Computed values

AlY2 (Pnma) by r²SCAN → elastic shear modulus 31 GPa, Young's modulus 79 GPa
MgNiPt2 (Cmmm) by MACE-MPA-0 (machine-learned potential) → softest optical mode frequency at q = 0 (negative if unstable) 60.41 cm^-1
amorphous Al40O60, S at the O position (S_O) by HSE (remark: this method failed its lab check; a learned potential made the glass) → standard deviation of the (+2/+1) charge transition level above the VBM across sites 0.46 eV, standard deviation of the (+1/0) charge transition level above the VBM across sites 0.29 eV, standard deviation of the (+2/0) charge transition level above the VBM across sites 0.34 eV
Cs2O2S2W (C2/c) by GGA-PBEsol → heat of formation -1.65 eV/atom
C4H14N2O6P2Zn2 (P21/c) by HSE → theoretical VBM–CBM gap 7.07 eV
InIr2Zr (Pmmm) by DFT-LDA → D(E) averaged from about 0.2 eV below to about 0.2 eV above EF 0.288 states/eV per atom, average Fermi velocity 6.667 10⁵ m/s
ordered Rb0.5K0.5ScS2 (P-6m2), Lu at the Sc position (Lu_Sc), site fraction 1/8 by GGA-PBEsol → energy of substitution -0.25 eV
C12H22Br2 (C2/c) by r²SCAN+rVV10 → C46 -1.3 GPa